At the r²SCAN level, Sr(BF4)(PF6) [P-62m, #189] shows an electron mass (in the ab plane) of 0.67 m_e and an electron mass (along c) of 0.63 m_e.
According to r²SCAN+U, rhodochrosite (MnCO3) [R-3c] has an electron mass (in the ab plane) of 1.2 m_e and an electron mass (along c) of 3.6 m_e.
According to r²SCAN, Ca3Ga4O9 [Cmm2] has an electron mass (along a) of 0.37 m_e, an electron mass (along b) of 0.39 m_e and an electron mass (along c) of 0.41 m_e.
At the r²SCAN+rVV10 level, C17H15N3S2 [P-1] shows an electron mass (at 16° from the normal to the ac plane) of 2.3 m_e, an electron mass (at 20° from a) of 8.4 m_e and an electron mass (at 16° from the normal to the ab plane) of 22 m_e.
According to r²SCAN+rVV10, Fr2NaBi [P63/mmc, #194] has an electron mass (in the ab plane) of 0.090 m_e and an electron mass (along c) of 0.13 m_e.
At the r²SCAN level, La2Cu2O5 [C2/c] shows an electron mass (along b) of 4.1 m_e and an electron mass (along a) of 8.1 m_e.
At the r²SCAN+rVV10 level, Ca5PoSe4 [I4/m, #87] shows an electron mass (in the ab plane) of 0.42 m_e and an electron mass (along c) of 0.35 m_e.
At the r²SCAN+U level, NiTi4O4(PO4)4 [P21/c, #14] shows an electron mass (along a) of 12 m_e and an electron mass (along b) of 24 m_e.
At the r²SCAN+rVV10 level, Bi3Se4Br [C2/m, #12] shows an electron mass (along b) of 0.20 m_e, an electron mass (at 20° from [101]) of 0.68 m_e and an electron mass (at 12° from [10−1]) of 1.3 m_e.
According to r²SCAN, Ba3ReO5Cl2 [Cmcm, #63] has an electron mass (along c) of 9.1 m_e, an electron mass (along a) of 9.7 m_e and an electron mass (along b) of 39 m_e.
At the r²SCAN+U level, Fr2LiMnO4 [Cmc21] shows an electron mass (along a) of 1.4 m_e.
At the r²SCAN level, ZnTcF6 [R-3, #148] shows an electron mass (in the ab plane) of 5.9 m_e and an electron mass (along c) of 8.5 m_e.
At the r²SCAN+rVV10 level, Ag8GeTe6 [Pmn21, #31] shows an electron mass (along a) of 0.29 m_e, an electron mass (along b) of 0.34 m_e and an electron mass (along c) of 0.42 m_e.
At the r²SCAN+U level, La3MoO7 [Pmn21, #31] shows an electron mass (along b) of 2.1 m_e, an electron mass (along c) of 20 m_e and an electron mass (along a) of 22 m_e.
According to r²SCAN, BiMg2RhO6 [R3] has an electron mass (in the ab plane) of 0.38 m_e and an electron mass (along c) of 0.36 m_e.
According to r²SCAN+U, K3Ra2UO6 [C2/m, #12] has an electron mass (at 4° from the normal to the ab plane) of 0.91 m_e, an electron mass (at 4° from a) of 2.0 m_e and an electron mass (along b) of 3.0 m_e.
According to r²SCAN+U, CoCr3(PO4)4 [Pm, #6] has an electron mass (along a) of 10 m_e.
At the r²SCAN+U level, BaCoNpO5 [C2/c, #15] shows an electron mass (at 2° from c) of 1.1 m_e, an electron mass (along b) of 5.0 m_e and an electron mass (at 2° from the normal to the bc plane) of 8.0 m_e.
At the r²SCAN+U level, double perovskite Sr2MnTeO6 [P21/c, #14] shows an electron mass (along b) of 0.44 m_e, an electron mass (at 8° from the normal to the ab plane) of 0.46 m_e and an electron mass (at 8° from a) of 0.50 m_e.
According to r²SCAN+rVV10, C12H16F4O4 [P-1, #2] has an electron mass (at 15° from [111]) of 2.1 m_e and an electron mass (at 14° from [1−11]) of 5.1 m_e.
At the r²SCAN+U level, Ba2MgMo4O10(SeO3)4 [P1, #1] shows an electron mass (along c) of 8.7 m_e.
According to r²SCAN+U+rVV10, Cu2FeCl6 [P-1, #2] has an electron mass (at 11° from c) of 5.3 m_e, an electron mass (at 28° from [11−1]) of 16 m_e and an electron mass (at 9° from [1−10]) of 33 m_e.
At the r²SCAN+U level, PbBeCrF6 [P1, #1] shows an electron mass (along [10−1]) of 1.5 m_e, an electron mass (at 6° from the normal to the ac plane) of 2.9 m_e and an electron mass (at 6° from [101]) of 6.3 m_e.
According to r²SCAN+rVV10, C28H28Br2N4O10Zn [P-1, #2] has an electron mass (at 9° from [1−10]) of 3.9 m_e, an electron mass (at 8° from [110]) of 17 m_e and an electron mass (at 7° from the normal to the ab plane) of 49 m_e.